Computed values

hexagonal Ca2PdCuP2 (space group #187), neutral O at an interstitial site, supercell of 24 atoms by DFT-PBEsol → density of states within about 0.4 eV of the Fermi level 0.226 states/eV per atom
hexagonal TiRu6Ge6 (space group #191), at the lattice parameters of TiCo6Ge6 by HISS → density of states within about 0.4 eV of the Fermi level 0.292 states/eV per atom, spin polarisation near the Fermi level -12.90 %, largest spin moment on one atom 0.732 μB
orthorhombic ZrTi2Nb6 (space group #69) by WC → density of states within about 0.4 eV of the Fermi level 1.538 states/eV per atom
tetragonal Zr2PdAl (space group #123), Zr-site Ta, 1 out of 16 by HISS → density of states within about 0.4 eV of the Fermi level 0.578 states/eV per atom
Ge5Si7C4 (space group Pm), at 5 GPa by rev-vdW-DF2 → density of states within about 0.4 eV of the Fermi level 0.097 states/eV per atom
orthorhombic Ag2Al (space group #63) by DFT-HSE06 → density of states within about 0.4 eV of the Fermi level 0.235 states/eV per atom
rhombohedral Mg4ZrNb3N8 (space group #166), Nb-site Pb, 1 out of 6 by DFT-PBEsol → density of states within about 0.4 eV of the Fermi level 0.280 states/eV per atom
orthorhombic Zr3AlN (space group #63), N-site B, 1 out of 6 by optB86b-vdW → density of states within about 0.4 eV of the Fermi level 0.658 states/eV per atom
tetragonal MgTiGa2 (space group #123), Mg-site Sn, 1 out of 8 by DFT-PBEsol → density of states within about 0.4 eV of the Fermi level 0.467 states/eV per atom
orthorhombic CaFeRhP2 (space group #22), I-4m2 configuration by r2SCAN-L → density of states within about 0.4 eV of the Fermi level 0.524 states/eV per atom
orthorhombic HfNi2Si2 (space group #69) by DFT (LDA) → density of states within about 0.4 eV of the Fermi level 0.540 states/eV per atom
Zr6MnSi2 (space group P31m) by DFT (LDA) → density of states within about 0.4 eV of the Fermi level 1.075 states/eV per atom
monoclinic TiV3Co4Ge4 (space group #6) by DFT-PBEsol → density of states within about 0.4 eV of the Fermi level 0.865 states/eV per atom
orthorhombic La3AlO (space group #63), La-site Y (15-fold site), 1 out of 18 by TM → density of states within about 0.4 eV of the Fermi level 0.835 states/eV per atom
orthorhombic Ta5Ga6 (space group #65), under 5 GPa by N12 → density of states within about 0.4 eV of the Fermi level 0.443 states/eV per atom
tetragonal ordered Ti2Sn0.5Ge0.5AsTe2 (space group #121), under 6 GPa by DFT (LDA) → density of states within about 0.4 eV of the Fermi level 0.518 states/eV per atom